Computed values

crystal  symmetry  method  remark  me* [m_e]
CoIrSi2Ta2  P-4m2  DFT (PBEsol)  doubtful  0.25